crystal, space group, theory, result
GeSiS4, I-4, PET-OMAD-S (machine-learned potential), unit cell volume (12 atoms) 272.0 Å³; volume per atom 22.66 Å³
Li2CS3, P6_3/mcm, MACE-MPA-0 (machine-learned potential), unit cell volume (12 atoms) 191.7 Å³